{"formula": "Fe2NiAu", "sg": "P4/mmm", "xc": "r2SCAN", "imaginary dielectric function ε_2 (interband only) at 0.5 eV": 25, "imaginary dielectric function ε_2 (interband only) at 0.75 eV": 24, "imaginary dielectric function ε_2 (interband only) at 1 eV": 20, "imaginary dielectric function ε_2 (interband only) at 1.25 eV": 20, "imaginary dielectric function ε_2 (interband only) at 1.5 eV": 24, "imaginary dielectric function ε_2 (interband only) at 2 eV": 19}
{"formula": "Sr2InGa", "sg": "P4/mmm", "xc": "r2SCAN", "imaginary dielectric function ε_2 (interband only) at 3 eV": 5.1, "imaginary dielectric function ε_2 (interband only) at 5 eV": 4.7}
{"formula": "La6AgAu5", "sg": "Immm", "xc": "r2SCAN", "imaginary dielectric function ε_2 (interband only) at 0.5 eV": 43, "imaginary dielectric function ε_2 (interband only) at 0.75 eV": 29, "imaginary dielectric function ε_2 (interband only) at 1 eV": 24, "imaginary dielectric function ε_2 (interband only) at 1.25 eV": 19, "imaginary dielectric function ε_2 (interband only) at 1.5 eV": 14, "imaginary dielectric function ε_2 (interband only) at 2 eV": 18}
{"formula": "Eu4Ir", "sg": "I41/amd", "xc": "r2SCAN", "imaginary dielectric function ε_2 (interband only) at 3 eV": 8.1, "imaginary dielectric function ε_2 (interband only) at 5 eV": 4.1}
{"formula": "tetragonal YMg₄Pd₂", "sg": "P4₂/mnm", "xc": "r2SCAN", "imaginary dielectric function ε_2 (interband only) at 3 eV": 6.8, "imaginary dielectric function ε_2 (interband only) at 5 eV": 4.0}
{"formula": "tetragonal Y₂Ni₄IrAs₃", "sg": "P4̄m2", "xc": "r2SCAN", "imaginary dielectric function ε_2 (interband only) at 0.5 eV": 77, "imaginary dielectric function ε_2 (interband only) at 0.75 eV": 54, "imaginary dielectric function ε_2 (interband only) at 1 eV": 31, "imaginary dielectric function ε_2 (interband only) at 1.25 eV": 21, "imaginary dielectric function ε_2 (interband only) at 1.5 eV": 22, "imaginary dielectric function ε_2 (interband only) at 2 eV": 16}
{"formula": "SrY5S6", "sg": "C2/m", "xc": "r2SCAN", "imaginary dielectric function ε_2 (interband only) at 0.5 eV": 54, "imaginary dielectric function ε_2 (interband only) at 0.75 eV": 11, "imaginary dielectric function ε_2 (interband only) at 1 eV": 4.2, "imaginary dielectric function ε_2 (interband only) at 1.25 eV": 2.2, "imaginary dielectric function ε_2 (interband only) at 1.5 eV": 1.5, "imaginary dielectric function ε_2 (interband only) at 2 eV": 1.1}
{"formula": "tetragonal Ca₂Rh₃PdSn₄", "sg": "P4̄m2", "xc": "r2SCAN", "imaginary dielectric function ε_2 (interband only) at 3 eV": 6.7, "imaginary dielectric function ε_2 (interband only) at 5 eV": 6.1}
{"formula": "tetragonal Pd₂Cu₅Au", "sg": "I4/mmm", "xc": "r2SCAN", "imaginary dielectric function ε_2 (interband only) at 3 eV": 9.2, "imaginary dielectric function ε_2 (interband only) at 5 eV": 4.8}
{"formula": "tetragonal Zr₂SiSb₃", "sg": "P4̄m2", "xc": "r2SCAN", "imaginary dielectric function ε_2 (interband only) at 3 eV": 20, "imaginary dielectric function ε_2 (interband only) at 5 eV": 13}
{"formula": "orthorhombic Pd₂Ga", "sg": "Pnma", "xc": "r2SCAN", "imaginary dielectric function ε_2 (interband only) at 3 eV": 10, "imaginary dielectric function ε_2 (interband only) at 5 eV": 6.3}
{"formula": "zeta-V₄C₃", "xc": "r2SCAN", "imaginary dielectric function ε_2 (interband only) at 0.5 eV": 58, "imaginary dielectric function ε_2 (interband only) at 0.75 eV": 52, "imaginary dielectric function ε_2 (interband only) at 1 eV": 53, "imaginary dielectric function ε_2 (interband only) at 1.25 eV": 47, "imaginary dielectric function ε_2 (interband only) at 1.5 eV": 46, "imaginary dielectric function ε_2 (interband only) at 2 eV": 24}
{"formula": "orthorhombic Sc₃Ag₄Zn₄", "sg": "Immm", "xc": "r2SCAN", "imaginary dielectric function ε_2 (interband only) at 0.5 eV": 114, "imaginary dielectric function ε_2 (interband only) at 0.75 eV": 56, "imaginary dielectric function ε_2 (interband only) at 1 eV": 37, "imaginary dielectric function ε_2 (interband only) at 1.25 eV": 25, "imaginary dielectric function ε_2 (interband only) at 1.5 eV": 19, "imaginary dielectric function ε_2 (interband only) at 2 eV": 11}
{"formula": "tetragonal CaTaIr", "sg": "P4/nmm", "xc": "r2SCAN", "imaginary dielectric function ε_2 (interband only) at 0.5 eV": 26, "imaginary dielectric function ε_2 (interband only) at 0.75 eV": 20, "imaginary dielectric function ε_2 (interband only) at 1 eV": 11, "imaginary dielectric function ε_2 (interband only) at 1.25 eV": 8.8, "imaginary dielectric function ε_2 (interband only) at 1.5 eV": 5.6, "imaginary dielectric function ε_2 (interband only) at 2 eV": 12}
{"formula": "hexagonal HfNi₂As", "sg": "P6₃/mmc", "xc": "r2SCAN", "imaginary dielectric function ε_2 (interband only) at 0.5 eV": 9.4, "imaginary dielectric function ε_2 (interband only) at 0.75 eV": 21, "imaginary dielectric function ε_2 (interband only) at 1 eV": 26, "imaginary dielectric function ε_2 (interband only) at 1.25 eV": 19, "imaginary dielectric function ε_2 (interband only) at 1.5 eV": 14, "imaginary dielectric function ε_2 (interband only) at 2 eV": 17}
{"formula": "monoclinic Pt₃Bi₂S₂", "sg": "C2/m", "xc": "r2SCAN", "imaginary dielectric function ε_2 (interband only) at 0.5 eV": 33, "imaginary dielectric function ε_2 (interband only) at 0.75 eV": 30, "imaginary dielectric function ε_2 (interband only) at 1 eV": 24, "imaginary dielectric function ε_2 (interband only) at 1.25 eV": 21, "imaginary dielectric function ε_2 (interband only) at 1.5 eV": 23, "imaginary dielectric function ε_2 (interband only) at 2 eV": 18}